{"formula": "tetragonal KCs₂SiF₇", "sg": "P4/mbm", "xc": "r2SCAN+rVV10", "volume of the conventional unit cell (Z = 2) [Å³]": 388.7, "volume per atom [Å³]": 17.67}
{"formula": "Li5Nb5W3O24", "sg": "R3", "xc": "r²SCAN", "cell volume (hexagonal axes, 111 atoms) [Å³]": 1259}
{"formula": "monoclinic HfInRb₃O₅", "sg": "C2/m", "xc": "r²SCAN", "unit cell volume [Å³]": 652.8, "number of formula units Z": 4}
{"formula": "tetragonal Ru₅GeSi₄", "sg": "P4/mmm", "xc": "GGA-PBEsol", "cell volume V [Å³]": 126.0, "number of atoms in the cell": 10, "volume per atom [Å³]": 12.60}
{"formula": "orthorhombic Sb₂O₃", "sg": "Pccn", "xc": "r2SCAN+rVV10", "conventional cell volume [Å³]": 325.8, "number of formula units Z": 4}
{"formula": "tetragonal Co₂ZrHfAs₂", "sg": "P4̄m2", "xc": "PBEsol+U", "volume of the unit cell [Å³]": 93.59, "number of atoms in the cell": 6}
{"formula": "hexagonal FeHf₂As₂", "sg": "P6₃/mmc", "xc": "r²SCAN", "volume of the conventional unit cell (10 atoms) [Å³]": 170.9}
{"formula": "ZnSiF6", "sg": "R-3", "xc": "r2SCAN+D4+SOC", "cell volume V (hexagonal axes) [Å³]": 259.7, "number of atoms in the cell": 24, "volume per atom [Å³]": 10.82}